Simulation summary

HSE06 predicts that monoclinic Sc4TiAsTe2 in P2/m (remark: not the ground state) has a compression modulus of 59 GPa.